* CuPtRhMg3Y3 (No. 174): r²SCAN width of the hyperbolic region 0.00 eV, mean imaginary part of the interband dielectric function from 800 to 2500 nm 43
* In2Au2Ba (No. 139): r²SCAN width of the hyperbolic region 0.00 eV, mean imaginary part of the interband dielectric function from 800 to 2500 nm 25
* Fe2Co3Zn (Cmmm): r²SCAN width of the hyperbolic region 0.00 eV, mean imaginary part of the interband dielectric function from 800 to 2500 nm 22
* Al4Au3PdBa2 (No. 115): r²SCAN width of the hyperbolic region 0.00 eV, mean imaginary part of the interband dielectric function from 800 to 2500 nm 43
* ScPd3In2 (P4/mmm): r²SCAN width of the hyperbolic region 0.00 eV, mean imaginary part of the interband dielectric function from 800 to 2500 nm 23
* PuMn2 (R-3m): r²SCAN width of the hyperbolic region 0.00 eV, mean imaginary part of the interband dielectric function from 800 to 2500 nm 51
* La2NiPd3Al2 (P3m1): r²SCAN width of the hyperbolic region 0.00 eV, mean imaginary part of the interband dielectric function from 800 to 2500 nm 31
* Rh5LaSrAs2 (No. 123): r²SCAN width of the hyperbolic region 0.00 eV, mean imaginary part of the interband dielectric function from 800 to 2500 nm 38
* Mg7In4 (P-6m2): r²SCAN width of the hyperbolic region 0.00 eV, mean imaginary part of the interband dielectric function from 800 to 2500 nm 35
* Zn7Au3Rh (No. 63): r²SCAN width of the hyperbolic region 0.00 eV, mean imaginary part of the interband dielectric function from 800 to 2500 nm 53
* Ag4Ga2Al3 (P3m1): r²SCAN width of the hyperbolic region 0.00 eV, mean imaginary part of the interband dielectric function from 800 to 2500 nm 75
* η-Ti3N2 (No. 166): r²SCAN width of the hyperbolic region 0.00 eV, mean imaginary part of the interband dielectric function from 800 to 2500 nm 41
* BaPd2In2Ga (P4/mmm): r²SCAN width of the hyperbolic region 0.00 eV, mean imaginary part of the interband dielectric function from 800 to 2500 nm 28
* In3AgCa (No. 11): r²SCAN width of the hyperbolic region 0.00 eV, mean imaginary part of the interband dielectric function from 800 to 2500 nm 43
* Ni5Sc (No. 65): r²SCAN width of the hyperbolic region 0.00 eV, mean imaginary part of the interband dielectric function from 800 to 2500 nm 45
* GaRu2Y6 (No. 71): r²SCAN width of the hyperbolic region 0.00 eV, mean imaginary part of the interband dielectric function from 800 to 2500 nm 36
* In4AsSe3 (I4/mmm): r2SCAN+rVV10 width of the hyperbolic region 0.00 eV, mean imaginary part of the interband dielectric function from 800 to 2500 nm 4.7
* SrMg2Zn2 (C2/m): r²SCAN width of the hyperbolic region 0.00 eV, mean imaginary part of the interband dielectric function from 800 to 2500 nm 29
* NiEu2H6 (No. 139): r²SCAN width of the hyperbolic region 0.36 eV, mean imaginary part of the interband dielectric function from 800 to 2500 nm 11
* InAgSrBa (No. 38): r²SCAN width of the hyperbolic region 0.00 eV, mean imaginary part of the interband dielectric function from 800 to 2500 nm 26
* In5Mg6Ge (No. 10): r²SCAN width of the hyperbolic region 0.00 eV, mean imaginary part of the interband dielectric function from 800 to 2500 nm 36
* Pd2MgTe (No. 123): r²SCAN width of the hyperbolic region 0.00 eV, mean imaginary part of the interband dielectric function from 800 to 2500 nm 13
* ZrFeP (P4/nmm): r²SCAN width of the hyperbolic region 0.00 eV, mean imaginary part of the interband dielectric function from 800 to 2500 nm 44
* AlGaZn3 (No. 186): r²SCAN width of the hyperbolic region 0.00 eV, mean imaginary part of the interband dielectric function from 800 to 2500 nm 113
* Sn2AuZr (No. 123): r²SCAN width of the hyperbolic region 0.00 eV, mean imaginary part of the interband dielectric function from 800 to 2500 nm 45
* Ga7Au4La3 (No. 12): r²SCAN width of the hyperbolic region 0.00 eV, mean imaginary part of the interband dielectric function from 800 to 2500 nm 54
* Pt2DyGe2 (No. 129): r²SCAN width of the hyperbolic region 0.00 eV, mean imaginary part of the interband dielectric function from 800 to 2500 nm 28
* ZnCu2Ti2 (No. 65): r²SCAN width of the hyperbolic region 0.00 eV, mean imaginary part of the interband dielectric function from 800 to 2500 nm 39
* Cu4Sr5 (No. 193): r²SCAN width of the hyperbolic region 0.00 eV, mean imaginary part of the interband dielectric function from 800 to 2500 nm 36
* ZrN (No. 194): r²SCAN width of the hyperbolic region 0.26 eV, mean imaginary part of the interband dielectric function from 800 to 2500 nm 6.2
* GaPd4La2Si3 (No. 115): r²SCAN width of the hyperbolic region 0.00 eV, mean imaginary part of the interband dielectric function from 800 to 2500 nm 35
* GaRu3Y4 (No. 123): r²SCAN width of the hyperbolic region 0.00 eV, mean imaginary part of the interband dielectric function from 800 to 2500 nm 28